| compound | symmetry | functional | result |
|---|---|---|---|
| KMgP | P4/nmm | PBEsol, with HSE06's band energies | relative contribution of acoustic phonons to the resistivity for conduction electrons, to the nearest 5 per cent 0.00 %; electron momentum relaxation time 28 fs; μ$_{n}$ from full matrix elements, maximum over axes 230 cm²/Vs; abs(S) at n$_{e}$ = 10¹⁸ cm⁻³ (same model) 270 μV/K; electron density-of-states effective mass (HSE06) 0.22 m_0; acoustic-phonon contribution to the hole resistivity, to the nearest 5% 5 % |
| Li2SrSnTe4 | I-42m | PBEsol, with HSE06's band energies | relative contribution of acoustic phonons to the resistivity for conduction electrons, to the nearest 5 per cent 0.00 %; electron momentum relaxation time 21 fs; μ$_{n}$ from full matrix elements, maximum over axes 110 cm²/Vs; abs(S) at n$_{e}$ = 10¹⁸ cm⁻³ (same model) 340 μV/K; electron density-of-states effective mass (HSE06) 0.33 m_0; μ$_{e}$ ⊥ c (tetragonal, trigonal or hexagonal) 100 cm²/Vs |
| 2H-stannic sulfide | P$\bar{3}$m1 | PBEsol, with HSE06's band energies | relative contribution of acoustic phonons to the resistivity for conduction electrons, to the nearest 5 per cent 15 %; electron momentum relaxation time 14 fs; μ$_{n}$ from full matrix elements, maximum over axes 63 cm²/Vs; abs(S) at n$_{e}$ = 10¹⁸ cm⁻³ (same model) 510 μV/K; electron density-of-states effective mass (HSE06) 1.76 m_0; electron mobility μ$_{e}$ parallel to the basal plane 63 cm²/Vs |